DFT results

r²SCAN predicts that cubic MoCaF3 (Pm-3m) (remark: the magnetic order is undecided) has a magnetic moment of 0.00 μB per formula unit.
r2SCAN+rVV10 predicts that hexagonal Nb2CSe2 (P6_3mc) has a magnetic moment of 0.00 μB per formula unit.
r2SCAN+rVV10 gives rhombohedral PtPdTe3 (R-3m) a magnetic moment of 0.00 μB per formula unit.
r²SCAN gives rhombohedral TcMgCa3O6 (R-3c) a magnetic moment of 0.00 μB per formula unit.
r²SCAN predicts that trigonal ThMg2N2 (P-3m1) has a magnetic moment of 0.00 μB per formula unit.
r2SCAN+D4 predicts that WMoSe4 (Pmm2) has a magnetic moment of 0.00 μB per formula unit.
GGA-PBE predicts that orthorhombic disilicon dinitride oxide (Pbca) has a magnetic moment of 0.00 μB per formula unit.
r2SCAN+U predicts that monoclinic ScFeLi2Si4O12 (C2) has a magnetic moment of 0.00 μB per formula unit.